Simulation summary

| Formula | Symmetry | Case | Theory | Remark | Result |
|---|---|---|---|---|---|
| K₂LiMnCl₅ | Cmc2₁ | - | r²SCAN+U+rVV10 | - | ΔE_hull 45 meV atom⁻¹; theoretical density 2.39 g/cm³ |
| ZnGa₂GeN₄ | Cmc2₁ | - | r2SCAN | - | V/N 11.3 A^3/atom |
| ScNbW₄ | F4̄3m | - | r2SCAN | - | interband imaginary permittivity ε″ at 0.5 eV 12; interband imaginary permittivity ε″ at 0.75 eV 19; interband imaginary permittivity ε″ at 1 eV 33; interband imaginary permittivity ε″ at 1.25 eV 35; interband imaginary permittivity ε″ at 1.5 eV 34; interband imaginary permittivity ε″ at 2 eV 33 |
| Sr₄PSe₂Br | P2/m | - | r²SCAN+rVV10 | - | V/N 30.6 A^3/atom |
| MgRhAu₂ | P4/mmm | - | r2SCAN | - | resistivity–mean free path product along the worst axis 10.9 ×10⁻¹⁶ Ω m² |
| Ba₃ScBi₃ | P2₁/c | (100) facet, BaBi termination above Ba, from the bulk band edges | HSE06 | - | surface electron affinity χ 2.34 eV |
| Ir₂Ga₁₃ | P1̄ | - | r2SCAN | - | resistivity–mean free path product along the worst axis 47.6 ×10⁻¹⁶ Ω m² |
| ZnSnSb₂ | I4̄2d | face: (0 0 1) | a learned potential, on slabs that it relaxed and DFT didn't | - | area-weighted surface energy of the Wulff shape (MLIP-relaxed slabs, no DFT relaxation) 0.70 J/m²; percentage area of the dominant form in the equilibrium habit, from slabs optimised with a machine-learned interatomic potential and not DFT 35 %; Wulff shape flatness (MLIP-relaxed slabs, no DFT relaxation) 1; equilibrium crystal shape (ECS) elongation from MLFF-relaxed slabs without DFT relaxation 1.06; sphericity of the equilibrium crystal shape from slabs relaxed with a machine-learning potential rather than DFT 0.97; area fraction of {001} facets in the Wulff shape (MLIP-relaxed slabs, no DFT relaxation) 4 % |
| SrRhZn | Pnma | - | r2SCAN | - | density of states at the Fermi level 0.43 per eV per atom |
| lead telluride (100) (Fm3̄m) on a BaAgP (101̄0) (P6₃/mmc) substrate | - | - | r²SCAN+rVV10 | - | interface separation energy 0.72 J/m²; shortest film–substrate distance 2.77 angstrom |
| Sr₅Ga₆O₁₄ | P2₁/c | - | r2SCAN | - | elastic stiffness C11 148 GPa; elastic stiffness C12 77.5 GPa; elastic stiffness C13 59.0 GPa; elastic stiffness C22 171 GPa; elastic stiffness C23 65.4 GPa; elastic stiffness C33 172 GPa |
| Fm-3m BaTe(100) on I4/mmm SrO2(001) | - | - | r²SCAN+rVV10 | - | interface separation energy 0.439 J/m²; shortest film–substrate distance 2.76 angstrom; interface dipole (ID) 0.557 eV |
| Ge₃TeSe₂ | P2₁/m | electrons as charge carriers | HSE06+SOC | - | Seebeck coefficient S at T = 600 K and doping concentration 1e+18 cm⁻³ -369 μV/K; Seebeck coefficient S at T = 600 K and doping concentration 1e+19 cm⁻³ -298 μV/K; Seebeck coefficient S at T = 600 K and doping concentration 1e+20 cm⁻³ -138 μV/K; Seebeck coefficient S at T = 600 K and doping concentration 1e+21 cm⁻³ -83 μV/K |
| MgZn₄S₅ | P3m1 | Zn vacancy, site 1b at 1/3 2/3 0.7 | HSE06 | - | trap level Et − Ev (-/2-) 1.09 eV; trap depth Ec − Et (-/2-) 2.36 eV |
| Ti₅Ge₃ | P6₃/mcm | Ti-site Y (15-fold site), 1 in 20 | rev-vdW-DF2 | - | density of states within about 0.4 eV of the Fermi energy 0.743 states/eV per atom |
| ThNBr | P4/nmm | - | HSE06 | - | theoretical bandgap energy 3.62 eV |
| KHSe3 | P-1 | - | r²SCAN+rVV10 | - | heat of formation -0.44 eV per atom |
| FeRh₂ | Cmmm | - | r2SCAN | - | Fe 3d PDOS at EF (states/eV/Fe atom) 0.55; Rh 4d PDOS at EF (states/eV/Rh atom) 0.95 |
| CaZrTi₂O₇ | P1̄ | - | r2SCAN | - | electron effective mass mn* (density of states) 14 m0; effective density of states in the conduction band at 300 K 1.4e+21 cm^-3; energy separation between the two lowest conduction bands 0.00 eV; effective mass (holes) 5.8 m0; density of states effective mass of holes 5.8 m0; Nv at 300 K 3.5e+20 cm^-3 |
| VSbP | Pmm2 | - | r²SCAN+rVV10 | - | V/N 18.7 A^3/atom |
| Nb₂BiN₆ | C2/m | - | MACE-MPA-0 (machine-learned potential) | doubtful: it relaxed to a cell whose proportions differ from the given one's by over 8% | lowest optical-branch frequency at the BZ center (negative for an imaginary mode) 49.67 cm⁻¹ |
| Nd2W2O9 | P21/c | - | r2SCAN | - | average atomic basin volume of neodymium from Bader analysis 16.0 Å³; average atomic basin volume of tungsten from Bader analysis 8.9 Å³; average atomic basin volume of oxygen from Bader analysis 13.1 Å³ |
| MgZn₂Ge₃As₆ | C2 | - | HSE12s | doubtful | theoretical bandgap energy 0.24 eV |
| SrZn₁₃ | Fm3̄c | - | r2SCAN | - | avg. Bader charge (Sr) 1.39 e; avg. Bader charge (Zn) -0.11 e |